First-principles data

B14 Se5 (Cm, No. 8) | r²SCAN+rVV10 | ρ: 3.70 g cm⁻³ | formation energy with respect to competing phases: 8 meV per atom | cohesive energy (E_coh): 5.53 eV atom⁻¹
O5 Te2 (P2₁, No. 4) | a fit to the RPA's screening (on r²SCAN's bands) | range-separation parameter of the model dielectric function: 1.33 Å⁻¹
manganese cobalt nitride Mn₄Co₄N (I4/mmm, No. 139) | r2SCAN | compression modulus: 171 GPa
BaAg2O2 (I41/amd) | HSE06@PBE | calculated minimum vertical band gap: 3.109 eV
ordered In₀.₅Al₀.₅N (P3m1, No. 156), +1.6% (0001) biaxial strain | PBEsol | εzz (z normal to the (0001) plane): -0.938 %
Cs1 Fe2 H1 O4 (P2₁, No. 4) | PBE | calculated band gap Eg: 1.6 eV
Ti₃ZnAl₆ intermetallic (Cmmm, No. 65), spin polarization neglected | r2SCAN | ρ: 3.99 g cm⁻³ | cohesive energy (E_coh): 4.15 eV atom⁻¹ | total density of states (TDOS) at EF: 0.41 per eV per atom
cesium lutetium aluminum oxide Cs₃LuAl₂O₆ (Fdd2, No. 43) | HSE06 | calculated band gap Eg: 5.3 eV
ABW-type RbAlSiO₄ | PBE0 | calculated band gap Eg: 6.9 eV
Pt2 Re2 S7 Se1 (P3m1, No. 156) | PBE | density of electronic states g(E) within roughly 0.4 eV on either side of the Fermi level: 0.706 states/eV per atom | spin polarization near EF: 6.23 % | maximum site-projected spin moment: 0.358 μB
lithium manganese arsenide LiMnAs (P4/nmm, No. 129) | r²SCAN+rVV10 | hole effective mass in the heaviest direction: 8.59 m0 | vertical energy spacing from the valence band edge to the next band below: 0.00 eV | smallest vertical gap to the next band up among states near the conduction band edge: 0.00 eV | smallest energy separation to the next band among states near the valence band maximum: 0.00 eV
LiOs₂ intermetallic (P3̄m1, No. 164) | r2SCAN | shear modulus: 61 GPa | elastic modulus (E): 163 GPa